Simulation summary

LDA predicts that Pu₂Pt₂Sn intermetallic [P4/mbm] (remark: other calculations of this phase find no net moment) has a magnetic moment of 10.10 μB/formula unit.
HSE06 gives U₃ReO₁₂ (uranium rhenium oxide) [Im-3m] (remark: another spin order may be lower) a magnetic moment of 1.00 μB/formula unit.
r2SCAN+rVV10 predicts that Ba3Mn4Zn4As4Te5 [P42/mmc] has a magnetic moment of 0.00 μB/formula unit.
r2SCAN+rVV10 gives Zn3ZrS5 [C2/m] a magnetic moment of 0.00 μB/formula unit.